First-principles data

Q: What does r2SCAN give for Ba₄GaNbO₈ (space group P2₁/c, #14)?
A: The Vzz at the Ga nucleus is 5.65 ×10²¹ V/m², the electric field gradient asymmetry η at the gallium nucleus is 0.83, the Ga quadrupolar coupling magnitude is 23.4 MHz, the highest ν_NQR(Ga) is 13.0 MHz, the Vzz at the Nb nucleus is 2.84 ×10²¹ V/m² and the electric field gradient asymmetry η at the niobium nucleus is 0.81.

Q: What does r²SCAN shifted to the HSE06 gap give for Rb2HgO2 (space group I4/mmm)?
A: The ordinary index no at 589 nm (E ⊥ c) is 1.70 and the real part of the refractive index for E ∥ c at 589 nm is 2.08.

Task: estimate the r2SCAN result for HfZr₂Zn₆ (space group P6/mmm, #191).
Answer: shear modulus μ 74.6 GPa, Young's modulus E 185 GPa, Poisson's ratio σ 0.24, mass density 8.25 g/cm^3, bulk modulus (K) 117 GPa and universal anisotropy factor AU 0.32

Task: estimate the r²SCAN+rVV10 result for Ba2SbS3 (space group Immm).
Answer: wavelength of the reflectance dip 470 nm and R at the reflectance dip 17 %